* SnMoNb6 (space group Pm-3): r2SCAN (remark: doubtful) density of states within about 0.2 eV of the Fermi level 0.610 states/eV per atom
* Rh3Sc (space group Pm-3m): PBEsol density of states within about 0.2 eV of the Fermi level 0.964 states/eV per atom, mean Fermi velocity 3.920 10⁵ m/s, Drude plasma energy (mean over directions) 5.974 eV, resistivity times mean free path, ρλ (mean over directions) 7.037 10⁻¹⁶ Ω m²
* (100) Ga2Co3Ge2 surface (space group Immm), 3.9 Å film: PBEsol density of states within about 0.2 eV of the Fermi level 0.788 states/eV per atom
* AlCuMg (space group Cmcm): PBEsol density of states within about 0.2 eV of the Fermi level 0.285 states/eV per atom, shear modulus (Hill average) 48.61 GPa, Young's modulus (Hill average) 120.8 GPa, Drude plasma energy (mean over directions) 6.428 eV, resistivity times mean free path, ρλ (mean over directions) 11.91 10⁻¹⁶ Ω m², Poisson's ratio (Hill average) 0.243
* SnPd2Ca (space group R-3m): MVS density of states within about 0.2 eV of the Fermi level 0.481 states/eV per atom, mean Fermi velocity 7.446 10⁵ m/s
* Mo3Ti2 (space group R-3m): r2SCAN-L density of states within about 0.2 eV of the Fermi level 1.006 states/eV per atom
* Zr2RuVN4 (space group P3m1): LDA density of states within about 0.2 eV of the Fermi level 0.511 states/eV per atom
* D022 NbAl3 (space group I4/mmm), +2% biaxial strain in the (110) plane, other dimensions held: LDA (VWN) density of states within about 0.2 eV of the Fermi level 0.173 states/eV per atom, mean Fermi velocity 2.822 10⁵ m/s
* ScLaS2 (space group P4/mmm): rev-vdW-DF2 density of states within about 0.2 eV of the Fermi level 0.674 states/eV per atom, mean Fermi velocity 5.389 10⁵ m/s
* Ta3Nb2 (space group R-3m): LDA density of states within about 0.2 eV of the Fermi level 1.269 states/eV per atom
* Y2WMoSn2C (space group Cm): r2SCAN density of states within about 0.2 eV of the Fermi level 0.344 states/eV per atom
* AuMo4GeC2 (space group P-6m2), -1.6% uniaxial strain along [11-20]: HSE06 density of states within about 0.2 eV of the Fermi level 0.396 states/eV per atom, energy relative to the unstrained cell 2.965 meV/atom, uniaxial stress, positive in tension -4.542 GPa